Calculated properties

Within optB88-vdW, BaAuBi (space group P63/mmc) is found to have a unit cell volume of 198.3 Å³, a number of atoms in the cell of 6 and a volume per atom of 33.06 Å³.

Within r2SCAN, cubic BaTl (space group No. 221) is found to have a unit cell volume of 79.08 Å³, a number of formula units Z of 1 and a volume per atom of 39.54 Å³.

tetragonal Mn₄SiSe₂ (space group No. 139) was studied in r2SCAN, where its unit cell volume (14 atoms) equals 297.4 Å³ and its volume per atom equals 21.24 Å³.

Within r2SCAN, monoclinic Fr₂Tl₂IBr₃ (space group No. 6) is found to have a unit cell volume (8 atoms) of 368.8 Å³.

monoclinic HfTa₃Te₆ (space group No. 8) was studied in r2SCAN+rVV10, where its unit cell volume (20 atoms) equals 546.2 Å³.

Within r2SCAN, rhombohedral Mn₄Co₃ (space group No. 148) is found to have a unit cell volume (hexagonal axes, Z = 6) of 499.4 Å³ and a volume per atom of 11.89 Å³.

LaPt3Al2 (space group P6/mmm) was studied in PET-OMAD-S (machine-learned potential), where its unit cell volume equals 107.3 Å³, its number of atoms in the cell equals 6 and its volume per atom equals 17.89 Å³.

tetragonal MgCdGe (space group No. 119) was studied in PBEsol, where its unit cell volume (Z = 2) equals 132.9 Å³.

Ta3AlC2 (space group P63/mmc) was studied in r2SCAN, where its unit cell volume (12 atoms) equals 158.8 Å³.

orthorhombic LaGa₂Al₂ (space group No. 69) was studied in r2SCAN, where its unit cell volume equals 405.7 Å³, its number of formula units Z equals 4 and its volume per atom equals 20.28 Å³.

LuSnSbO6 (space group P312) was studied in vdW-DF2, where its unit cell volume (9 atoms) equals 123.6 Å³.

orthorhombic BaAu₂VSe₄ (space group No. 23) was studied in r2SCAN, where its unit cell volume equals 446.6 Å³ and its number of formula units Z equals 2.

Within HSEsol, tetragonal Cu₇In₈SnTe₁₆ (space group No. 82) is found to have a unit cell volume (Z = 2) of 1971 Å³.

Within GAM, Ga4AlAs3Sb2 (space group R3m) is found to have a unit cell volume (hexagonal axes) of 818.9 Å³ and a number of formula units Z of 3.

Within r2SCAN, NbZn2Al (space group P3m1) is found to have a unit cell volume of 181.9 Å³, a number of formula units Z of 3 and a volume per atom of 15.16 Å³.

Within PBEsol, tetragonal Al₂Sc₅N₇ (space group No. 119) is found to have a unit cell volume of 367.0 Å³ and a number of atoms in the cell of 28.

Mg3Bi (space group Pm-3m) was studied in PBE, where its unit cell volume (4 atoms) equals 97.98 Å³ and its volume per atom equals 24.49 Å³.

Within r2SCAN, monoclinic Ni₃Pt₇ (space group No. 12) is found to have a unit cell volume (20 atoms) of 282.0 Å³ and a volume per atom of 14.10 Å³.

orthorhombic CsRb₃Pb₂Sb₄ (space group No. 38) was studied in PBEsol, where its unit cell volume equals 834.0 Å³ and its number of formula units Z equals 2.

hexagonal Zr₆RhAl₂ (space group No. 189) was studied in r2SCAN, where its unit cell volume (9 atoms) equals 186.4 Å³ and its volume per atom equals 20.71 Å³.

Within PBEsol, monoclinic HfSnO₄ (space group No. 14) is found to have a unit cell volume (12 atoms) of 148.3 Å³.

Within PET-OMATPES (a learned potential that was trained on r2SCAN), at its own relaxed structure and not DFT's, otavite (cadmium(II) carbonate) (space group No. 167) is found to have a unit cell volume (hexagonal axes, Z = 6) of 346.2 Å³.

Within PET-OMAD-S (machine-learned potential), orthorhombic Sn₃GeSi₂N₈ (space group No. 44) is found to have a unit cell volume (28 atoms) of 307.6 Å³.

monoclinic LiAsTe₂ (space group No. 9) was studied in r2SCAN+rVV10, where its unit cell volume equals 428.5 Å³ and its number of atoms in the cell equals 16.